In2AlAs3 [P3m1, trigonal] by DFT-PBE → volume of the conventional unit cell (Z = 1) 165.9 Å³, volume per atom 27.65 Å³
SnS2 [P-3m1, trigonal] by DFT-HSE06 → cell volume (3 atoms) 79.77 Å³
Zr2CoAs2 [P6_3/mmc, hexagonal] by DFT (LDA) → unit-cell volume (Z = 2) 166.0 Å³, volume per atom 16.60 Å³
Y3Sc3C2 [C2, monoclinic] by PET-OMAD-S (machine-learned potential) → cell volume (Z = 2) 345.6 Å³, volume per atom 21.60 Å³